Computed values

Calculations on cubic UHf3C4 (uranium hafnium carbide) (Pm-3m) with PBEsol yield a volume of the unit cell (Z = 1) of 103.3 Å³.
Calculations on La2Ru4SiGe3N2 (Amm2) with PET-OMat-S (machine-learned potential) yield a unit cell volume (24 atoms) of 415.5 Å³.
With optB86b-vdW, we obtain for tetragonal Hf2TiC3 (hafnium titanium carbide) (I4/mmm) a unit cell volume (Z = 2) of 140.7 Å³.
Calculations on cubic AgIn5S8 (silver indium sulfide) (F-43m) with r2SCAN yield a cell volume (56 atoms) of 1288 Å³ and a volume per atom of 23.00 Å³.
Calculations on tetragonal Ti2Al5Si (titanium aluminum silicide) (P-4m2) with r2SCAN yield a unit-cell volume of 121.0 Å³, a number of atoms in the cell of 8 and a volume per atom of 15.12 Å³.
Calculations on monoclinic Hf3MoAs6 (hafnium molybdenum arsenide) (P21/m) with r²SCAN+rVV10 yield a unit cell volume of 388.0 Å³, a number of atoms in the cell of 20 and a volume per atom of 19.40 Å³.
Calculations on rhombohedral Mg2Ni3P (magnesium nickel phosphide) (R-3m) with PBE yield a conventional cell volume (hexagonal axes, 18 atoms) of 233.9 Å³.
Calculations on tetragonal CIn4N2O (I-42m) with BLYP yield a cell volume of 276.0 Å³ and a number of atoms in the cell of 16.
Calculations on tetragonal intermetallic Co2Ni7PtPd2 (I4mm) with r2SCAN yield a unit cell volume of 283.7 Å³ and a number of atoms in the cell of 24.
Calculations on Rh3Ge (Pm-3m) with PET-OMat-S (machine-learned potential) yield a unit cell volume (4 atoms) of 56.71 Å³ and a volume per atom of 14.18 Å³.
With r2SCAN, we obtain for monoclinic ZnHfO3 (zinc hafnium oxide) (P21) a cell volume V (Z = 16) of 936.8 Å³ and a volume per atom of 11.71 Å³.
Calculations on trigonal NbZr3Ti2N6 (niobium zirconium titanium nitride) (P-3m1) with HSE12 yield a unit cell volume of 129.0 Å³ and a number of formula units Z of 1.
Calculations on orthorhombic intermetallic Cd3Zn2Al (Cmmm) with SG4 yield a unit cell volume (12 atoms) of 224.9 Å³.
Calculations on cubic SnZrF6 (tin zirconium fluoride) (Fm-3m) with HSE06 yield a unit-cell volume of 693.5 Å³ and a number of formula units Z of 4.
With PBEsol, we obtain for hexagonal La8Se (lanthanum selenide) (P-62m) a unit cell volume (Z = 1) of 292.5 Å³.
With HSE06, we obtain for CsIrS2 (P-3m1) a volume of the unit cell (Z = 1) of 90.14 Å³.
Calculations on triclinic intermetallic PdAu3Zn8 (P1) with r2SCAN yield a cell volume (Z = 1) of 192.1 Å³.
Calculations on triclinic C5H6N4 (P-1) with r²SCAN+rVV10 yield a volume of the unit cell (30 atoms) of 268.2 Å³.
Calculations on Fe14CoNi (I4/mmm) with MACE-MPA-0 (machine-learned potential) yield a unit cell volume of 378.3 Å³ and a number of formula units Z of 2.
With PBE+U, we obtain for orthorhombic CsSrFeO3 (cesium strontium iron oxide) (Cmce) a cell volume V (48 atoms) of 888.5 Å³ and a volume per atom of 18.51 Å³.
Calculations on orthorhombic CsBaCo4As4 (cesium barium cobalt arsenide) (Cmmm) with r2SCAN yield a unit cell volume (Z = 2) of 412.4 Å³.
Calculations on tetragonal intermetallic CaAgGa6 (P4/mmm) with r2SCAN yield a unit cell volume (Z = 1) of 157.4 Å³ and a volume per atom of 19.67 Å³.
With PET-OMat-S (machine-learned potential), we obtain for tetragonal Hf2TaGe2 (hafnium tantalum germanide) (P4/mbm) a unit cell volume (Z = 2) of 181.2 Å³.
Calculations on tetragonal Sr2TiNbO6 (strontium titanium niobium oxide) (P4/mmm) with PBE yield a volume of the unit cell (Z = 1) of 128.1 Å³.
With PET-OMAD-S+D3(BJ) (machine-learned potential), we obtain for rhombohedral CsNaLiP (cesium sodium lithium phosphide) (R3m) a unit cell volume (hexagonal axes, Z = 3) of 325.8 Å³.
With PET-OMat-S (machine-learned potential), we obtain for rhombohedral Ga3In2PSb4 (R3m) a unit cell volume (hexagonal axes) of 922.5 Å³ and a number of formula units Z of 3.
Calculations on tetragonal intermetallic TaPdAl (I4mm) with HSE06 yield a unit-cell volume of 92.36 Å³ and a number of formula units Z of 2.
Calculations on tetragonal B3N2P (I-4m2) with PBE yield a unit-cell volume (Z = 2) of 92.68 Å³.
Calculations on trigonal Y2Ag3CrF12 (yttrium silver chromium fluoride) (P3) with PBE+U yield a unit cell volume (18 atoms) of 233.5 Å³ and a volume per atom of 12.97 Å³.
Calculations on rhombohedral MgHgSe2 (magnesium mercury selenide) (R3m) with PET-OMat-S (machine-learned potential) yield a unit cell volume (hexagonal axes, 12 atoms) of 345.6 Å³.
With r2SCAN, we obtain for rhombohedral BaO6Sb2Sr (R3) a conventional cell volume (hexagonal axes) of 446.4 Å³ and a number of atoms in the cell of 30.
With PBE, we obtain for tetragonal intermetallic CoPd3AgCd3 (P4mm) a cell volume V (8 atoms) of 137.0 Å³ and a volume per atom of 17.13 Å³.